r2SCAN predicts that Mo$_3$PtRh$_2$ (P4/mmm) has a unit cell volume (6 atoms) of 88.23 Å³.

r2SCAN gives C$_2$In$_2$Nb$_3$Sc (P3m1) a volume of the conventional unit cell of 130.2 Å³ and a number of formula units Z of 1.

PBEsol predicts that potassium molybdate(VI) (Fd-3m) has a volume of the unit cell (56 atoms) of 963.6 Å³.

HSE06+D3(BJ) gives HfTi2Se6 (R-3) a unit-cell volume (hexagonal axes, Z = 3) of 579.0 Å³.

r2SCAN gives Ga$_{12}$O$_{19}$Zn (R-3) a volume of the unit cell (hexagonal axes, 96 atoms) of 1005 Å³ and a volume per atom of 10.47 Å³.

PBEsol gives PtSc$_6$Se$_2$ (P-62m) a cell volume V of 175.6 Å³ and a number of atoms in the cell of 9.

MACE-MPA-0+D3(BJ) (machine-learned potential) predicts that lanthanum disulfide (Immm) has a cell volume of 307.0 Å³, a number of atoms in the cell of 12 and a volume per atom of 25.58 Å³.

SevenNet-l3i5 (machine-learned potential) gives BBaFMgO$_3$ (P-6) a volume of the conventional unit cell of 98.03 Å³, a number of formula units Z of 1 and a volume per atom of 14.00 Å³.

HSE06 gives In2O3 (C2/m) a unit cell volume of 365.3 Å³ and a number of atoms in the cell of 30.

PBEsol predicts that Ir$_3$RuSi$_8$ (Cmmm) has a unit cell volume (Z = 2) of 365.0 Å³.

PBE predicts that BiLaS$_3$ (Pnma) has a conventional cell volume (Z = 4) of 509.8 Å³.

Stillinger-Weber (force field) gives Hg$_2$SSe$_2$Zn (Imm2) a conventional cell volume (12 atoms) of 302.2 Å³ and a volume per atom of 25.19 Å³.

r2SCAN+rVV10 predicts that AlBr$_7$Zr (Pc) has a unit cell volume of 642.2 Å³ and a number of atoms in the cell of 18.

PBEsol predicts that ordered Cs$_{0.4}$Li$_{0.6}$At (C2/m) has a unit cell volume (20 atoms) of 803.6 Å³.

r2SCAN gives LaPt2Zn3 (C2/m) a unit cell volume (24 atoms) of 452.6 Å³.

r2SCAN gives HfInO$_{12}$Rb$_4$SbZr$_2$ (P3m1) a unit-cell volume of 302.2 Å³ and a number of atoms in the cell of 21.

BLYP predicts that C$_2$PbSi (R3m) has a unit-cell volume (hexagonal axes) of 183.1 Å³, a number of atoms in the cell of 12 and a volume per atom of 15.25 Å³.

r2SCAN+rVV10 predicts that Cl$_4$RaSr (P4/mmm) has a cell volume (Z = 1) of 188.2 Å³.

r2SCAN+rVV10 predicts that Al$_2$Co$_2$S$_5$ (R3m) has a cell volume V (hexagonal axes, Z = 24) of 3793 Å³ and a volume per atom of 17.56 Å³.

r2SCAN predicts that Au$_2$Ga (Cmc2$_1$) has a cell volume V of 412.6 Å³, a number of atoms in the cell of 24 and a volume per atom of 17.19 Å³.

r2SCAN predicts that CrNb$_2$W$_2$ (C2/m) has a unit-cell volume (Z = 4) of 317.8 Å³.

PBE predicts that Ga$_5$InN$_6$ (Cm) has a conventional cell volume (24 atoms) of 298.6 Å³.

r2SCAN+rVV10 predicts that In$_3$Pb$_3$Tb$_2$ (Pmmm) has a unit cell volume of 208.6 Å³, a number of atoms in the cell of 8 and a volume per atom of 26.07 Å³.

r2SCAN+rVV10 predicts that cobalt arsenide (Pnma) has a unit cell volume of 103.8 Å³, a number of formula units Z of 4 and a volume per atom of 12.98 Å³.

r2SCAN predicts that AlLa$_3$S$_7$Ti (P6$_3$) has a unit cell volume of 557.3 Å³ and a number of formula units Z of 2.

PBE gives LuS$_3$Y (R32) a volume of the conventional unit cell (hexagonal axes) of 743.2 Å³ and a number of atoms in the cell of 30.

r2SCANh predicts that NiAs-type chromium antimonide (P6$_3$/mmc) has a cell volume V (Z = 2) of 84.52 Å³.

LDA predicts that In3ClBr2 (P-6m2) has a cell volume V (Z = 1) of 185.0 Å³ and a volume per atom of 30.83 Å³.

PET-OMAD-S (machine-learned potential) gives InAlBi2 (I-42d) a cell volume V (16 atoms) of 556.8 Å³ and a volume per atom of 34.80 Å³.

r2SCAN gives GeSi$_4$Th$_3$ (Amm2) a conventional cell volume (Z = 2) of 354.7 Å³.

PBEsol gives Ba$_3$MoN$_3$ (Cmcm) a conventional cell volume (Z = 4) of 603.1 Å³.

r2SCAN gives CaV3Sb4 (Fmmm) a volume of the unit cell (64 atoms) of 1380 Å³.